Computed values

| compound | symmetry | method | theoretical direct-gap volume deformation potential a_V [eV] | hydrostatic bulk modulus [GPa] |
|---|---|---|---|---|
| SnGeS2 | Pmn21, no. 31 | r2SCAN+rVV10 | 2.99 | 29.5 |
| YPaGe2O8 | I-4m2, no. 119 | DFT-r2SCAN | -4.69 | 175 |